Calculated properties

Within r²SCAN, Rb$_{2}$MnF$_{5}$Br (space group I4mm) (remark: another spin order may be lower) is found to have a total magnetic moment per formula unit of 3.00 μB.

Within r²SCAN, NaBO$_{2}$ (space group R-3c) is found to have a total magnetic moment per formula unit of 0.00 μB.

the Pr-Pt-In compound PrPt$_{4}$In (space group F-43m) was studied in PBEsol (remark: other calculations of this phase find no net moment), where its total magnetic moment per formula unit equals 1.96 μB.

Within r²SCAN, Zr$_{11}$TiGe$_{2}$N$_{4}$Te$_{2}$ (space group Pmm2) is found to have a total magnetic moment per formula unit of 0.00 μB.

the Mn-Sn compound MnSn$_{4}$ (space group Im-3m) was studied in PBEsol+SOC, where its total magnetic moment per formula unit equals 3.31 μB.

Within r²SCAN, the niobium ruthenium silicide Nb$_{2}$Ru$_{5}$Si$_{3}$ (space group Cmc2$_{1}$) is found to have a total magnetic moment per formula unit of 0.00 μB.

Within r²SCAN+rVV10, K2Sc6Te9 (space group P-3m1) (remark: the magnetic order is undecided) is found to have a total magnetic moment per formula unit of 0.18 μB.

Within r²SCAN+U, the potassium chromium oxide K$_{2}$CrO$_{3}$ (space group C2/c) (remark: the magnetic order is undecided) is found to have a total magnetic moment per formula unit of 2.00 μB.

C10H12CdCl2CuN4O7 (space group P-1) was studied in r²SCAN+rVV10, where its total magnetic moment per formula unit equals 1.00 μB.

Within r²SCAN, the rubidium tin oxide Rb$_{2}$Sn$_{4}$O$_{7}$ (space group P-3) is found to have a total magnetic moment per formula unit of 0.00 μB.

the yttrium aluminum nitride YAl$_{3}$N$_{4}$ (space group P3m1) was studied in r²SCAN, where its total magnetic moment per formula unit equals 0.00 μB.

Within PBEsol, the zirconium tantalum mercury carbide Zr$_{2}$Ta$_{3}$Hg$_{2}$C$_{4}$ (space group P-3m1) is found to have a total magnetic moment per formula unit of 0.00 μB.

the radium calcium bismuth oxide Ra$_{2}$Ca$_{2}$Bi$_{2}$O (space group I4/mmm) was studied in r²SCAN+rVV10, where its total magnetic moment per formula unit equals 0.00 μB.

TaRuCoAl (space group Pmmm) was studied in r²SCAN (remark: another spin order may be lower), where its total magnetic moment per formula unit equals 0.99 μB.

the strontium copper oxide Sr$_{4}$CuO$_{5}$ (space group Cmcm) was studied in r²SCAN, where its total magnetic moment per formula unit equals 0.00 μB.

Within PBE, the yttrium beryllium boride Y$_{3}$BeB$_{5}$ (space group P-62m) is found to have a total magnetic moment per formula unit of 0.00 μB.

Tl23Ga(P2O7)6 (space group P31m) was studied in r²SCAN, where its total magnetic moment per formula unit equals 0.00 μB.

Within r²SCAN, the yttrium iron carbide Y$_{4}$Fe$_{3}$C$_{3}$ (space group P-43n) is found to have a total magnetic moment per formula unit of 0.00 μB.

HfSiTe (space group P4/nmm) was studied in r²SCAN+D4, where its total magnetic moment per formula unit equals 0.00 μB.

Within r²SCAN, HBO$_{2}$ (space group P1) is found to have a total magnetic moment per formula unit of 0.00 μB.

Ba$_{2}$MnTeO$_{6}$ (space group Fm-3m) was studied in r²SCAN, where its total magnetic moment per formula unit equals 0.00 μB.

the magnesium gallium boride Mg$_{4}$Ga$_{3}$B$_{6}$ (space group Pmmm) was studied in r²SCAN, where its total magnetic moment per formula unit equals 0.00 μB.

B2 AuZn (space group Pm-3m) was studied in r²SCAN, where its total magnetic moment per formula unit equals 0.00 μB.

Within r²SCAN, AcCdPO (space group R-3m) is found to have a total magnetic moment per formula unit of 0.00 μB.

C15 ZrCo2 (space group Fd-3m) was studied in rev-vdW-DF2, where its total magnetic moment per formula unit equals 0.00 μB.

HfZr$_{3}$Co$_{4}$Pd$_{4}$In$_{4}$ (space group P-43m) was studied in LDA (remark: another spin order may be lower), where its total magnetic moment per formula unit equals 2.65 μB.

the potassium copper nickel fluoride KCuNiF$_{5}$ (space group Imma) was studied in r²SCAN (remark: another spin order may be lower), where its total magnetic moment per formula unit equals 1.00 μB.

the Hg-Cd compound HgCd$_{3}$ (space group R-3m) was studied in r²SCAN, where its total magnetic moment per formula unit equals 0.00 μB.

Within r²SCAN+U, NiSiO$_{3}$ (space group C2/c) is found to have a total magnetic moment per formula unit of 0.00 μB.

Within r²SCAN, the rubidium hafnium titanium nitride RbHf$_{5}$Ti$_{2}$N$_{8}$ (space group P-6m2) is found to have a total magnetic moment per formula unit of 0.00 μB.

Within HSE06, SrAl2O4 (space group Fd-3m) is found to have a total magnetic moment per formula unit of 0.00 μB.

the strontium iron copper phosphide Sr$_{2}$FeCuP$_{2}$ (space group P-6m2) was studied in PBEsol (remark: not the ground state), where its total magnetic moment per formula unit equals 2.09 μB.